DFT results

Calculations on HfNb3O6 (R-3) with DD-r2SCANH yield a calculated smallest direct gap of 2.615 eV.

Calculations on CdIn2Se4 (I-42m) with r2SCAN+SOC yield a calculated smallest direct gap of 1.127 eV. As measured, CdIn2Se4 (α, P-42m) has a smallest direct gap of 1.64 eV (optical absorption).

With mBEEF, we obtain for MoSnS4 (I-4) a calculated smallest direct gap of 0.325 eV.

With CAM-B3LYP, we obtain for TeAsI (P21/m) a calculated smallest direct gap of 3.462 eV.

With HSE06 hybrid DFT, we obtain for Ba3As2Sb (P-62m) (-3.6% biaxial strain in the (10-10) plane) a calculated smallest direct gap of 1.155 eV, an energy relative to the unstrained cell of 16.86 meV/atom and a mean in-plane stress, positive in tension of -1.914 GPa.

With HSE06 hybrid DFT, we obtain for BaSeBr (Immm) (in the BaSBr lattice) a calculated smallest direct gap of 2.845 eV.

With HISS+SOC, we obtain for InSnI3 (C2/m) a calculated smallest direct gap of 2.126 eV and a hole mass (harmonic mean over directions) of 0.488 m_e.

Calculations on MgSnBr6 (R-3) (+3% biaxial strain in the (0001) plane, other dimensions held) with HISS+SOC yield a calculated smallest direct gap of 2.655 eV, an energy relative to the unstrained cell of 6.469 meV/atom and a mean in-plane stress, positive in tension of 1.093 GPa.